DFT results

DFT (r2SCAN) run on gadolinium(III) oxide (Gd₂O₃) (R3̄c), at 600 K finished: cubic forces at classical thermal displacements percent of harmonic = 22, four phonon percent of heat carrying phonons scattering = 7, tunnelling percent of conductivity = 9
DFT (r2SCAN) run on SnNb₂O₇ (C2/c) finished: formation energy = -2.58 eV/atom
r²SCAN+rVV10 run on Na3PoS2 (Ibam) finished: reflectance (450 nm) = 24 %, reflectance (550 nm) = 29 %, reflectance (633 nm) = 23 %, reflectance (650 nm) = 22 %
DFT (r2SCAN) run on Sc₂GeAs (Cmcm) finished: shear modulus = 58 GPa, Young's modulus = 144 GPa
DFT (PBEsol) run on SrCu₂O₂ (I4₁/amd) finished: lowest optical phonon at the zone centre (negative if imaginary) = 51.52 cm⁻¹, mean electronic relative permittivity = 6.271, long-wavelength refractive index (mean over directions) = 2.504, birefringence (extraordinary less ordinary index) = -0.090
hybrid DFT (HSE06) run on InAlSb₂ (I4̄2d), aluminum self-interstitial (remark: further charges may be stable) finished: transition level above valence band (+1/0) = 1.33 eV, transition level below conduction band (+1/0) = 0.00 eV
r²SCAN with HSE06 band edges run on BaAgSF (P4/nmm), fluorine self-interstitial, in the growth that favours it most (remark: further charges may be stable) finished: formation energy with Fermi level at valence band top (charge +1) = 2.47 eV, formation energy with Fermi level at valence band top (charge 0) = 1.52 eV, formation energy with Fermi level at valence band top (charge -1) = 2.32 eV
DFT (r2SCAN) run on Li₂MgGeS₄ (I4̄) finished: calculated least direct gap = 3.41 eV